Computed values

MoFe2Pt3 (P4/mmm), (110) surface, 5.7 Å film; PBEsol+DMFT; largest lasting moment of a d shell in the paramagnet 2.868 μB; largest instantaneous moment of a d shell 2.998 μB
trigonal RbSrAcCl6 (No. 163); r2SCAN+rVV10; quadrupole coupling size (Cl) 4.46 MHz; highest NQR line (Cl) 2.32 MHz
monoclinic Pd3PtSn4 (No. 6); DFT-PBEsol; lowest optical phonon at the zone centre (negative if imaginary) 63.13 cm⁻¹
tetragonal Zr2Pt2GaBi (No. 122), 300 K; DFT-r2SCAN; lattice thermal conductivity (a) 9.0 W/(m K); lattice thermal conductivity (b) 9.0 W/(m K); lattice thermal conductivity (c) 8.3 W/(m K)
tetragonal Zr2MoRh (No. 123), neutral zirconium antisite on the rhodium site (Zr_Rh), 32 atoms per supercell; DFT-r2SCAN; density of states within about 0.4 eV of the Fermi level 0.791 states/eV per atom
orthorhombic CaAg5Al7 (No. 44); DFT-r2SCAN; resistivity times mean free path along worst axis 20.9 ×10⁻¹⁶ Ω m²
Mg(NH3)2I2 (C2/m); r2SCAN+rVV10 shifted to the HSE06 gap; onset of direct absorption at 1 per μm 4.94 eV; computed onset above band gap 0.17 eV; onset of direct absorption at 10 per μm 5.83 eV; direct absorption at 589 nm 0.00 per μm; efficiency of an ideal solar cell 0.5 μm thick by direct absorption 0.0 %
Ni2PtIn (I-4m2); DFT-r2SCAN; mean Bader charge (Ni) 0.07 e; mean Bader charge (Pt) -0.91 e; mean Bader charge (In) 0.77 e
triclinic C6H12Li2O12S2 (No. 2); r2SCAN+rVV10; hole mass (at 2° from [10−1]) 3.9 m_e
Sn3O4 (P21/c); DFT-r2SCAN; density 5.94 g/cm³; energy above competing phases 15 meV/atom; cohesive energy 4.61 eV/atom
In0.375Al0.625As–AlAs0.4375Sb0.5625 heterointerface (substrate: AlAs0.4375Sb0.5625(001)); HSE06+SOC; electron barrier from the first layer into the second 0.277 eV; hole barrier from the first layer into the second -0.247 eV; computed first layer's gap 1.486 eV; computed second layer's gap 1.515 eV
triclinic Hf2ON2 (No. 1); DFT-r2SCAN; elastic constant (C44) 112 GPa; elastic constant (C55) 106 GPa; elastic constant (C66) 105 GPa; elastic constant (C14) 0.1 GPa; elastic constant (C15) 0.7 GPa; elastic constant (C16) -0.2 GPa
monoclinic Sr2ScInTe4 (No. 10); DFT-PBEsol; formation energy -1.19 eV per atom
monoclinic WO3 (P21/c), S on O's site, site 4e at 0.22 0.04 0.51; DFT-HSE06 (remark: further charges may be stable); transition level above valence band (+4/0) 2.44 eV; transition level below conduction band (+4/0) 0.46 eV
tetragonal MgZn2Se3 (No. 119), neutral missing magnesium atom (V_Mg), 30 atoms per supercell; DFT-HSE06; computed widest gap near the Fermi level 2.092 eV; computed gap between filled and empty levels 0.095 eV; net spin moment of the cell 2 μB; largest spin moment on one atom 0.273 μB
orthorhombic ScTiNO2 (No. 74); MACE-MPA-0 (machine-learned potential); lowest optical phonon at the zone centre (negative if imaginary) -294.9 cm⁻¹
α-CrPO4; r2SCAN+U and HSE06; static dielectric constant 6.2
cubic K2HfTeO6 (No. 225); HSE06+BSE; binding energy of the lowest direct exciton 0.640 eV; refractive index at 589 nm with excitons 2.025
monoclinic Cs2PbSe2S (No. 12); r2SCAN+rVV10; field gradient Vzz (Pb) -28.0 ×10²¹ V/m²; field gradient's asymmetry (Pb) 0.86; field gradient Vzz (S) -14.2 ×10²¹ V/m²; field gradient's asymmetry (S) 0.36; quadrupole coupling size (S) 23.8 MHz; highest NQR line (S) 12.1 MHz
tetragonal Sr2LaIn (No. 99); DFT-r2SCAN; mean Bader charge (Sr) 0.81 e; mean Bader charge (La) 0.15 e; mean Bader charge (In) -1.77 e
Li2AlO(BO3) (P21/c), (100) surface, ending in O over Li; DFT-r2SCAN; filled surface states above valence top 1.01 eV; tensile surface stress averaged over directions -0.9 N/m
cubic Pu3Br3Cl4 (No. 220); r2SCAN+rVV10; volume 27.2 Å³ per atom
LaSc5Sb6 (C2/m); DFT-HSE06; computed band gap with spin-orbit coupling 0.00 eV
tetragonal SrCu6As4 (No. 139); DFT-r2SCAN; field gradient Vzz (Sr) 0.37 ×10²¹ V/m²; field gradient's asymmetry (Sr) 0.00; quadrupole coupling size (Sr) 2.73 MHz; highest NQR line (Sr) 0.454 MHz